Q: What does r2SCAN+rVV10 and r2SCAN give for ordered Hg$_{0.5}$Zn$_{0.5}$Te (#26)?
A: The mean electronic permittivity is 9.82.

Q: What does r2SCAN give for Ca$_{2}$Bi$_{2}$O$_{7}$ (#74)?
A: The mean electronic permittivity is 4.84.

Q: What does r2SCAN+rVV10 and r2SCAN give for Ag$_{2}$HgSiTe$_{3}$Se (#8)?
A: The mean electronic permittivity is 10.43.